Gd3CuSiS7 (space group P63) was studied in r2SCAN, where its mean Bader basin volume (Gd) equals 16.6 Å³, its mean Bader basin volume (Cu) equals 12.7 Å³, its mean Bader basin volume (Si) equals 5.3 Å³ and its mean Bader basin volume (S) equals 25.5 Å³.
Within r2SCAN, Ga₃In₃Mg (space group No. 148) is found to have a mean Bader basin volume (Mg) of 7.7 Å³, a mean Bader basin volume (In) of 25.9 Å³ and a mean Bader basin volume (Ga) of 22.2 Å³.
Within r2SCAN, Ca₄GaSb (space group No. 62) is found to have a mean Bader basin volume (Ca) of 17.2 Å³, a mean Bader basin volume (Ga) of 57.8 Å³ and a mean Bader basin volume (Sb) of 56.8 Å³.
Cu₂ScZn (space group No. 225) was studied in r2SCAN, where its mean Bader basin volume (Sc) equals 10.4 Å³, its mean Bader basin volume (Cu) equals 16.1 Å³ and its mean Bader basin volume (Zn) equals 15.0 Å³.
AgZn₃ (space group No. 187) was studied in r2SCAN, where its mean Bader basin volume (Ag) equals 16.8 Å³ and its mean Bader basin volume (Zn) equals 14.4 Å³.
Bi₂Se₄Sn (space group No. 63) was studied in r2SCAN+rVV10, where its mean Bader basin volume (Bi) equals 23.5 Å³, its mean Bader basin volume (Sn) equals 25.3 Å³ and its mean Bader basin volume (Se) equals 32.0 Å³.
AtBiCdO₂ (space group No. 11) was studied in r2SCAN+rVV10, where its mean Bader basin volume (Bi) equals 21.1 Å³, its mean Bader basin volume (Cd) equals 17.3 Å³, its mean Bader basin volume (O) equals 14.3 Å³ and its mean Bader basin volume (At) equals 46.1 Å³.
Within r2SCAN+rVV10, Se₃SnSr₂ (space group No. 71) is found to have a mean Bader basin volume (Sr) of 19.3 Å³, a mean Bader basin volume (Sn) of 25.0 Å³ and a mean Bader basin volume (Se) of 37.7 Å³.
Within r2SCAN+U, EuAmZrVO6 (space group Cm) is found to have a mean Bader basin volume (Eu) of 16.6 Å³, a mean Bader basin volume (Am) of 18.3 Å³, a mean Bader basin volume (Zr) of 9.7 Å³, a mean Bader basin volume (V) of 7.7 Å³ and a mean Bader basin volume (O) of 12.5 Å³.
Na2Mn2USe6 (space group C2/m) was studied in r2SCAN+rVV10, where its mean Bader basin volume (Na) equals 9.5 Å³, its mean Bader basin volume (Mn) equals 11.9 Å³, its mean Bader basin volume (U) equals 19.3 Å³ and its mean Bader basin volume (Se) equals 34.1 Å³.
Within r2SCAN, Cu₂La₄O (space group No. 139) is found to have a mean Bader basin volume (La) of 26.2 Å³, a mean Bader basin volume (Cu) of 30.5 Å³ and a mean Bader basin volume (O) of 12.8 Å³.
Ge₆Pt₄Y₃ (space group No. 11) was studied in r2SCAN, where its mean Bader basin volume (Y) equals 15.7 Å³, its mean Bader basin volume (Pt) equals 23.9 Å³ and its mean Bader basin volume (Ge) equals 17.4 Å³.
Cs₃O₁₆P₃Re₄ (space group No. 215) was studied in r2SCAN, where its mean Bader basin volume (Cs) equals 36.6 Å³, its mean Bader basin volume (Re) equals 10.9 Å³, its mean Bader basin volume (P) equals 2.8 Å³ and its mean Bader basin volume (O) equals 14.8 Å³.
Within r2SCAN+rVV10, alpha-Cl₄Th is found to have a mean Bader basin volume (Th) of 19.1 Å³ and a mean Bader basin volume (Cl) of 28.2 Å³.
Within r2SCAN+U, F₆K₂NaNp (space group No. 14) is found to have a mean Bader basin volume (K) of 19.7 Å³, a mean Bader basin volume (Na) of 8.2 Å³, a mean Bader basin volume (Np) of 19.5 Å³ and a mean Bader basin volume (F) of 17.9 Å³.
Within r2SCAN, Co₃La₂Sn₅ (space group No. 72) is found to have a mean Bader basin volume (La) of 23.0 Å³, a mean Bader basin volume (Co) of 16.8 Å³ and a mean Bader basin volume (Sn) of 24.7 Å³.
Li₂S₆UZr₂ (space group No. 12) was studied in r2SCAN, where its mean Bader basin volume (Li) equals 3.8 Å³, its mean Bader basin volume (U) equals 19.8 Å³, its mean Bader basin volume (Zr) equals 13.1 Å³ and its mean Bader basin volume (S) equals 29.0 Å³.
Within r2SCAN, Co₂Pt (space group No. 62) is found to have a mean Bader basin volume (Co) of 10.3 Å³ and a mean Bader basin volume (Pt) of 17.0 Å³.
GaMo₈Nb₂ (space group No. 12) was studied in r2SCAN, where its mean Bader basin volume (Nb) equals 14.8 Å³, its mean Bader basin volume (Mo) equals 16.4 Å³ and its mean Bader basin volume (Ga) equals 14.7 Å³.
AlCo₃La₃ (space group No. 63) was studied in r2SCAN, where its mean Bader basin volume (La) equals 24.8 Å³, its mean Bader basin volume (Co) equals 20.9 Å³ and its mean Bader basin volume (Al) equals 17.2 Å³.
Cl₁₂CuFr₄Sb₂ (space group No. 12) was studied in r2SCAN+rVV10, where its mean Bader basin volume (Fr) equals 40.3 Å³, its mean Bader basin volume (Cu) equals 11.3 Å³, its mean Bader basin volume (Sb) equals 18.0 Å³ and its mean Bader basin volume (Cl) equals 30.7 Å³.
H₅Na₇O (space group No. 63) was studied in r2SCAN, where its mean Bader basin volume (Na) equals 9.8 Å³, its mean Bader basin volume (O) equals 23.8 Å³ and its mean Bader basin volume (H) equals 17.8 Å³.
Ag₅Au₅Mg (space group No. 2) was studied in r2SCAN, where its mean Bader basin volume (Mg) equals 5.6 Å³, its mean Bader basin volume (Ag) equals 18.0 Å³ and its mean Bader basin volume (Au) equals 20.9 Å³.
Within r2SCAN+rVV10, O₆Pd₂Sn (space group No. 12) is found to have a mean Bader basin volume (Pd) of 11.3 Å³, a mean Bader basin volume (Sn) of 10.4 Å³ and a mean Bader basin volume (O) of 12.2 Å³.